With r²SCAN+rVV10, we obtain for InGeTe₃(10-11) surface (space group P-31m) (terminated by Te over In) a displacement of surface tellurium atoms away from the middle of the slab of -0.03 Å. Calculations on α-silver(II) fluoride(100) surface (space group Pbca) (terminated by a half-occupied layer of F over a half-occupied layer of Ag, F, a half-occupied layer of F and Ag) with r2SCAN yield a displacement of surface fluorine atoms away from the middle of the slab of -2.52 Å. Calculations on SrAgBi(0001) surface (space group P6₃/mmc) (terminated by a half-occupied layer of Sr over AgBi) with r²SCAN+rVV10 yield a displacement of surface strontium atoms away from the middle of the slab of -0.44 Å. Calculations on Sr₃MgGe₂(010) surface (space group Ibam) (terminated by Sr over Ge) with r2SCAN yield a displacement of surface strontium atoms away from the middle of the slab of -0.13 Å. With r2SCAN, we obtain for L12 Mn₃Ir(110) surface (terminated by a half-occupied layer of MnIr over 2 Mn) a displacement of surface manganese atoms away from the middle of the slab of -0.06 Å and a displacement of surface iridium atoms away from the middle of the slab of -0.25 Å. Calculations on Sr₂Pd₂Al(100) surface (space group Fdd2) (terminated by a half-occupied layer of Al over Sr) with r2SCAN yield a displacement of surface aluminum atoms away from the middle of the slab of -0.35 Å. Calculations on Ni₂Sc₂O₇(110) surface (space group Fd-3m) (terminated by a half-occupied layer of O over a half-occupied layer of NiSc, a half-occupied layer of O and NiScO₃) with r²SCAN+U yield a displacement of surface oxygen atoms away from the middle of the slab of -0.11 Å. With r2SCAN, we obtain for Ruddlesden-Popper SrLa₂Al₂O₇(001) surface (terminated by O over La) a displacement of surface oxygen atoms away from the middle of the slab of -0.12 Å. With r2SCAN, we obtain for Sm₂Ta₂O₇Cl₂(001) surface (space group C2/m) (terminated by a half-occupied layer of O over Cl) a displacement of surface oxygen atoms away from the middle of the slab of 0.04 Å. Calculations on Ca₅Ge₃(001) surface (space group I4/mcm) (terminated by a half-occupied layer of Ge over 2 Ca) with r2SCAN yield a displacement of surface germanium atoms away from the middle of the slab of -0.58 Å. Calculations on Cd₂TeSe(11-20) surface (space group P3m1) (terminated by Cd₂TeSe over Cd₂TeSe) with r²SCAN+rVV10 yield a displacement of surface tellurium atoms away from the middle of the slab of 0.43 Å and a displacement of surface selenium atoms away from the middle of the slab of -0.09 Å. Calculations on Ni₂Co₃O₈(100) surface (space group C2/m) (terminated by Ni over 2 O) with r2SCAN yield a displacement of surface nickel atoms away from the middle of the slab of -0.40 Å. Calculations on BaAg₂BiP(112) surface (space group P4/nmm) (terminated by P over Ag) with r²SCAN+rVV10 yield a displacement of surface phosphorus atoms away from the middle of the slab of -0.22 Å. Calculations on the (110) surface of V4Co5Sb5 (space group I-4) (ending in half a plane of Sb over Co) with r2SCAN yield a displacement of surface antimony atoms away from the middle of the slab of -0.06 Å. With r2SCAN, we obtain for Ca₅Mg₄Rh₄(001) surface (space group I4/m) (terminated by Ca₅Mg₄Rh₄ over Ca₅Mg₄Rh₄) a displacement of surface magnesium atoms away from the middle of the slab of 0.06 Å and a displacement of surface rhodium atoms away from the middle of the slab of -0.37 Å. With r2SCAN, we obtain for TaMoC(100) surface (space group P4/nmm) (terminated by a half-occupied layer of TaMoC over TaMoC) a displacement of surface tantalum atoms away from the middle of the slab of -0.27 Å, a displacement of surface molybdenum atoms away from the middle of the slab of -0.15 Å and a displacement of surface carbon atoms away from the middle of the slab of -0.09 Å. With r2SCAN, we obtain for a (001)-oriented surface of tricadmium silicate (Cd₃SiO₅) (space group P4/nmm) (terminated by a half-occupied layer of Cd over O) a displacement of surface cadmium atoms away from the middle of the slab of -0.56 Å. With r2SCAN, we obtain for Zr₂VFe₃(01-12) surface (space group R-3m) (terminated by a half-occupied layer of VFe over Zr) a displacement of surface iron atoms away from the middle of the slab of -0.33 Å and a displacement of surface vanadium atoms away from the middle of the slab of -0.07 Å. With r²SCAN+rVV10, we obtain for ZnBeTe₂(010) surface (space group Pmn2₁) (terminated by ZnTe over BeTe) a displacement of surface tellurium atoms away from the middle of the slab of 0.22 Å and a displacement of surface zinc atoms away from the middle of the slab of -0.49 Å. With r2SCAN, we obtain for B1 scandium monoselenide(100) surface (terminated by ScSe over ScSe) a displacement of surface scandium atoms away from the middle of the slab of -0.20 Å and a displacement of surface selenium atoms away from the middle of the slab of 0.32 Å. With r2SCAN, we obtain for Chevrel phase CaMo₆S₈(11-20) surface (terminated by S over S) a displacement of surface sulfur atoms away from the middle of the slab of 0.10 Å. Calculations on the (10-10) surface of MnPdSi (space group P-62m) (ending in Mn over Si) with r2SCAN yield a displacement of surface manganese atoms away from the middle of the slab of -0.17 Å. With r²SCAN+rVV10, we obtain for a (10-1)-oriented surface of patrónite (vanadium tetrasulfide) (terminated by S (out of 3 S) over 2 S (out of 3 S) and S) a displacement of surface sulfur atoms away from the middle of the slab of 0.01 Å. Calculations on dittmarite-type NH₄CoPO₄·H₂O(110) surface (terminated by H over a half-occupied layer of H, O and O) with r²SCAN+U+rVV10 yield a displacement of surface hydrogen atoms away from the middle of the slab of -0.27 Å.